crystal & space group & method & electrons per atom (filled shells, Ga 4p) & band centre from the Fermi level (filled shells, Ga 4p) [eV] \\
\hline
MnPd$_5$Ga & P4/mmm & r²SCAN & 2.0 & -3.31 \\